Computed values

Calculations on rhombohedral Ge5Te6 (#166) with r²SCAN+rVV10 (remark: without scattering by electrons; metallic, and in good metals electrons carry most of the heat; the lattice part leaves out scattering by electrons, so may be too high) yield a κ_e at 300 K (Wiedemann–Franz, r2SCAN) of 6.90 W/m·K and a κ_lat along the highest-conductivity axis (T = 300 K, r2SCAN+rVV10) of 2.4 W/m·K.
With r2SCAN, we obtain for Ni4B3 (C2/c) (remark: metallic, and in good metals electrons carry most of the heat) an electronic contribution to the thermal conductivity (WF law, PBEsol, 300 K) of 22 W/m·K, a bulk/shear modulus ratio of 2.31, a speed of sound (longitudinal) of 6.97 km/s, a speed of sound (transverse waves) of 3.65 km/s, a v_m of 4.09 km/s, a Debye temperature of 600 K and a κ_ph,min of 1.9 W/m·K.
Calculations on FeSi-type TcSi with r2SCAN (remark: metallic, and in good metals electrons carry most of the heat) yield an electronic part of the thermal conductivity at 300 K derived from the electrical resistivity via the W–F law of 11 W/m·K, a bulk/shear modulus ratio of 2.24, a speed of sound (longitudinal) of 7.01 km/s, a speed of sound (transverse waves) of 3.71 km/s, a v_m of 4.15 km/s, a Debye temperature of 521 K and a κ_ph,min of 1.4 W/m·K.
Calculations on CaCu5-type NdPt5 with r2SCAN (remark: metallic, and in good metals electrons carry most of the heat) yield an electronic part of the thermal conductivity at 300 K derived from the electrical resistivity via the W–F law of 33 W/m·K, a bulk/shear modulus ratio of 2.54, a speed of sound (longitudinal) of 4.27 km/s, a speed of sound (transverse waves) of 2.17 km/s, a v_m of 2.43 km/s, a Debye temperature of 274 K and a κ_ph,min of 0.69 W/m·K.
When AuSb2 (Pa-3) is measured, the Debye temperature is 152 K (from 197Au recoil-free fraction, Mössbauer recoil-free fraction). With r2SCAN, we obtain for aurostibite (gold diantimonide) (remark: metallic, and in good metals electrons carry most of the heat) an electronic part of the thermal conductivity at 300 K derived from the electrical resistivity via the W–F law of 37 W/m·K, a bulk/shear modulus ratio of 2.75, a speed of sound (longitudinal) of 3.55 km/s, a speed of sound (transverse waves) of 1.76 km/s, a v_m of 1.97 km/s, a Debye temperature of 200 K and a κ_ph,min of 0.45 W/m·K.
With r2SCAN, we obtain for Ta3Al5 (Cmmm) (remark: metallic, and in good metals electrons carry most of the heat) an electronic part of the thermal conductivity at 300 K derived from the electrical resistivity via the W–F law of 35 W/m·K, a bulk/shear modulus ratio of 1.91, a speed of sound (longitudinal) of 5.45 km/s, a speed of sound (transverse waves) of 3.03 km/s, a v_m of 3.37 km/s, a Debye temperature of 397 K and a κ_ph,min of 1.0 W/m·K.
With r2SCAN, we obtain for tetragonal TbIr2Si2 (#139) (remark: metallic, and in good metals electrons carry most of the heat) an electronic part of the thermal conductivity at 300 K derived from the electrical resistivity via the W–F law of 39 W/m·K, a bulk/shear modulus ratio of 1.63, a speed of sound (longitudinal) of 5.32 km/s, a speed of sound (transverse waves) of 3.09 km/s, a v_m of 3.43 km/s, a Debye temperature of 402 K and a κ_ph,min of 0.99 W/m·K.
Calculations on hexagonal Ti4SiN3 (#194) with r2SCAN (remark: metallic, and in good metals electrons carry most of the heat) yield an electronic part of the thermal conductivity at 300 K derived from the electrical resistivity via the W–F law of 20 W/m·K, a bulk/shear modulus ratio of 1.56, a speed of sound (longitudinal) of 9.29 km/s, a speed of sound (transverse waves) of 5.46 km/s, a v_m of 6.06 km/s, a Debye temperature of 814 K and a κ_ph,min of 2.3 W/m·K.
Calculations on orthorhombic Zr3NiO (#63) (for T = 300 K) with r2SCAN (remark: metallic, and in good metals electrons carry most of the heat; the lattice part leaves out scattering by electrons, so may be too high) yield an electronic part of the thermal conductivity at 300 K derived from the electrical resistivity via the W–F law of 11 W/m·K, a phononic part of the thermal conductivity for heat flow along the crystallographic a axis of 8.7 W/m·K, a κ_L,b of 5.8 W/m·K and a κ_L,c of 7.5 W/m·K.